| crystal | symmetry | functional | result |
|---|---|---|---|
| Sc3Mg4Pd4 | Immm | DFT-r2SCAN | absorptive part of the interband relative permittivity at 3 eV 7.2; absorptive part of the interband relative permittivity at 5 eV 6.3 |
| TiCuSiP | #129 | DFT-r2SCAN | absorptive part of the interband relative permittivity at 0.5 eV 39; absorptive part of the interband relative permittivity at 0.75 eV 34; absorptive part of the interband relative permittivity at 1 eV 30; absorptive part of the interband relative permittivity at 1.25 eV 29; absorptive part of the interband relative permittivity at 1.5 eV 28; absorptive part of the interband relative permittivity at 2 eV 20 |
| Hf4Zr3 | P63/m | DFT-r2SCAN | absorptive part of the interband relative permittivity at 0.5 eV 22; absorptive part of the interband relative permittivity at 0.75 eV 45; absorptive part of the interband relative permittivity at 1 eV 43; absorptive part of the interband relative permittivity at 1.25 eV 32; absorptive part of the interband relative permittivity at 1.5 eV 31; absorptive part of the interband relative permittivity at 2 eV 28 |
| Y6AgAu5 | Cmmm | DFT-r2SCAN | absorptive part of the interband relative permittivity at 3 eV 6.4; absorptive part of the interband relative permittivity at 5 eV 6.8 |
| SrCa2Pd3Pt6 | R-3m | DFT-r2SCAN | absorptive part of the interband relative permittivity at 3 eV 9.4; absorptive part of the interband relative permittivity at 5 eV 4.9 |
| SnSiSe₃ | #162 | r2SCAN+rVV10 | absorptive part of the interband relative permittivity at 0.5 eV 12; absorptive part of the interband relative permittivity at 0.75 eV 5.2; absorptive part of the interband relative permittivity at 1 eV 0.08; absorptive part of the interband relative permittivity at 1.25 eV 0.39; absorptive part of the interband relative permittivity at 1.5 eV 1.3; absorptive part of the interband relative permittivity at 2 eV 5.2 |
| scandium tin selenide Sc₄SnSe₃ | #139 | DFT-r2SCAN | absorptive part of the interband relative permittivity at 3 eV 8.5; absorptive part of the interband relative permittivity at 5 eV 7.5 |
| Cu6Zn2Ge | P-1 | DFT-r2SCAN | absorptive part of the interband relative permittivity at 0.5 eV 114; absorptive part of the interband relative permittivity at 0.75 eV 77; absorptive part of the interband relative permittivity at 1 eV 36; absorptive part of the interband relative permittivity at 1.25 eV 24; absorptive part of the interband relative permittivity at 1.5 eV 17; absorptive part of the interband relative permittivity at 2 eV 12 |
| intermetallic Mg₈Au₂Sn | #8 | DFT-r2SCAN | absorptive part of the interband relative permittivity at 3 eV 10; absorptive part of the interband relative permittivity at 5 eV 2.4 |
| terbium iridium boride TbIr₂B₂ | #70 | DFT-r2SCAN | absorptive part of the interband relative permittivity at 0.5 eV 43; absorptive part of the interband relative permittivity at 0.75 eV 22; absorptive part of the interband relative permittivity at 1 eV 16; absorptive part of the interband relative permittivity at 1.25 eV 12; absorptive part of the interband relative permittivity at 1.5 eV 9.0; absorptive part of the interband relative permittivity at 2 eV 10 |
| yttrium iridium silicide Y₃Ir₇Si₄ | #12 | DFT-r2SCAN | absorptive part of the interband relative permittivity at 3 eV 15; absorptive part of the interband relative permittivity at 5 eV 8.1 |
| Mo₂GeB | #194 | DFT-r2SCAN | absorptive part of the interband relative permittivity at 3 eV 14; absorptive part of the interband relative permittivity at 5 eV 16 |
| intermetallic La₂Pd₃AuSn₄ | #115 | DFT-r2SCAN | absorptive part of the interband relative permittivity at 3 eV 10; absorptive part of the interband relative permittivity at 5 eV 7.8 |
| intermetallic TiTaRhAu | #99 | DFT-r2SCAN | absorptive part of the interband relative permittivity at 3 eV 22; absorptive part of the interband relative permittivity at 5 eV 11 |
| yttrium rhodium germanide Y₃Rh₄Ge₄ | #71 | DFT-r2SCAN | absorptive part of the interband relative permittivity at 0.5 eV 38; absorptive part of the interband relative permittivity at 0.75 eV 32; absorptive part of the interband relative permittivity at 1 eV 33; absorptive part of the interband relative permittivity at 1.25 eV 33; absorptive part of the interband relative permittivity at 1.5 eV 24; absorptive part of the interband relative permittivity at 2 eV 17 |
| SrSc4Zn5 | P4/mmm | DFT-r2SCAN | absorptive part of the interband relative permittivity at 0.5 eV 50; absorptive part of the interband relative permittivity at 0.75 eV 30; absorptive part of the interband relative permittivity at 1 eV 14; absorptive part of the interband relative permittivity at 1.25 eV 16; absorptive part of the interband relative permittivity at 1.5 eV 19; absorptive part of the interband relative permittivity at 2 eV 16 |
| intermetallic Pt₁₂Cu₃Al | #123 | DFT-r2SCAN | absorptive part of the interband relative permittivity at 3 eV 11; absorptive part of the interband relative permittivity at 5 eV 4.7 |
| intermetallic V₄W₄Mo | #139 | DFT-r2SCAN | absorptive part of the interband relative permittivity at 3 eV 20; absorptive part of the interband relative permittivity at 5 eV 19 |
| niobium platinum carbide Nb₄PtC₂ | #63 | DFT-r2SCAN | absorptive part of the interband relative permittivity at 0.5 eV 82; absorptive part of the interband relative permittivity at 0.75 eV 70; absorptive part of the interband relative permittivity at 1 eV 51; absorptive part of the interband relative permittivity at 1.25 eV 40; absorptive part of the interband relative permittivity at 1.5 eV 32; absorptive part of the interband relative permittivity at 2 eV 22 |
| yttrium copper selenide Y₈CuSe₇ | #225 | DFT-r2SCAN | absorptive part of the interband relative permittivity at 0.5 eV 36; absorptive part of the interband relative permittivity at 0.75 eV 34; absorptive part of the interband relative permittivity at 1 eV 23; absorptive part of the interband relative permittivity at 1.25 eV 13; absorptive part of the interband relative permittivity at 1.5 eV 8.3; absorptive part of the interband relative permittivity at 2 eV 4.3 |
| BaSrAuGeSi2 | Fmmm | DFT-r2SCAN | absorptive part of the interband relative permittivity at 0.5 eV 8.1; absorptive part of the interband relative permittivity at 0.75 eV 10; absorptive part of the interband relative permittivity at 1 eV 25; absorptive part of the interband relative permittivity at 1.25 eV 16; absorptive part of the interband relative permittivity at 1.5 eV 15; absorptive part of the interband relative permittivity at 2 eV 18 |
| intermetallic DyZnIn | #194 | DFT-r2SCAN | absorptive part of the interband relative permittivity at 3 eV 14; absorptive part of the interband relative permittivity at 5 eV 7.9 |
| barium yttrium selenide BaYSe₂ | #166 | r2SCAN+rVV10 | absorptive part of the interband relative permittivity at 0.5 eV 8.6; absorptive part of the interband relative permittivity at 0.75 eV 3.1; absorptive part of the interband relative permittivity at 1 eV 1.7; absorptive part of the interband relative permittivity at 1.25 eV 1.1; absorptive part of the interband relative permittivity at 1.5 eV 0.74; absorptive part of the interband relative permittivity at 2 eV 0.60 |
| Sr3Rh4Ga4 | I-43m | DFT-r2SCAN | absorptive part of the interband relative permittivity at 3 eV 9.3; absorptive part of the interband relative permittivity at 5 eV 5.6 |